Zr₆Sn₂Si [P-62m, No. 189] by r2SCAN → interband ε2 at 0.5 eV 37, interband ε2 at 0.75 eV 31, interband ε2 at 1 eV 33, interband ε2 at 1.25 eV 33, interband ε2 at 1.5 eV 30, interband ε2 at 2 eV 17
NbZnGaAl [I-4m2, No. 119] by r2SCAN → interband ε2 at 3 eV 21, interband ε2 at 5 eV 20
Y2PdZn [P21/m] by r2SCAN → interband ε2 at 3 eV 5.7, interband ε2 at 5 eV 5.7
YIn2GeTe4 [P2/m] by r2SCAN+rVV10 → interband ε2 at 0.5 eV 19, interband ε2 at 0.75 eV 15, interband ε2 at 1 eV 8.5, interband ε2 at 1.25 eV 6.5, interband ε2 at 1.5 eV 16, interband ε2 at 2 eV 25
skutterudite-type NiSb₃ by r2SCAN → interband ε2 at 3 eV 20, interband ε2 at 5 eV 7.7
Sr₂NiPt₃Sb₄ [P-4m2, No. 115] by r2SCAN → interband ε2 at 0.5 eV 57, interband ε2 at 0.75 eV 35, interband ε2 at 1 eV 25, interband ε2 at 1.25 eV 25, interband ε2 at 1.5 eV 13, interband ε2 at 2 eV 10
Hf₂Ni₃Si₄ [Cmce, No. 64] by r2SCAN → interband ε2 at 0.5 eV 46, interband ε2 at 0.75 eV 35, interband ε2 at 1 eV 31, interband ε2 at 1.25 eV 29, interband ε2 at 1.5 eV 27, interband ε2 at 2 eV 18
Ta2Fe [I4/mmm] by r2SCAN → interband ε2 at 3 eV 22, interband ε2 at 5 eV 12
YAu2Ge [Cmcm] by r2SCAN → interband ε2 at 0.5 eV 29, interband ε2 at 0.75 eV 22, interband ε2 at 1 eV 18, interband ε2 at 1.25 eV 21, interband ε2 at 1.5 eV 18, interband ε2 at 2 eV 25
LaPd₄CuIn₂ [R-3m, No. 166] by r2SCAN → interband ε2 at 0.5 eV 101, interband ε2 at 0.75 eV 56, interband ε2 at 1 eV 37, interband ε2 at 1.25 eV 27, interband ε2 at 1.5 eV 16, interband ε2 at 2 eV 10
MgFe₆Ge₆ [P6/mmm, No. 191] by r2SCAN → interband ε2 at 3 eV 18, interband ε2 at 5 eV 12
Pd₂RhSb [F-43m, No. 216] by r2SCAN → interband ε2 at 3 eV 9.3, interband ε2 at 5 eV 6.4
BiIn4SnS8 [R3m] by r2SCAN+rVV10 → interband ε2 at 3 eV 4.7, interband ε2 at 5 eV 10
ZrPd₂Bi [P4/mmm, No. 123] by r2SCAN → interband ε2 at 0.5 eV 28, interband ε2 at 0.75 eV 21, interband ε2 at 1 eV 19, interband ε2 at 1.25 eV 21, interband ε2 at 1.5 eV 26, interband ε2 at 2 eV 18
Na₃Sr₇Pt₂ [Cmmm, No. 65] by r2SCAN → interband ε2 at 0.5 eV 50, interband ε2 at 0.75 eV 33, interband ε2 at 1 eV 27, interband ε2 at 1.25 eV 18, interband ε2 at 1.5 eV 11, interband ε2 at 2 eV 4.7
Zr₂Pd₃Ga₄ [Cmce, No. 64] by r2SCAN → interband ε2 at 3 eV 12, interband ε2 at 5 eV 10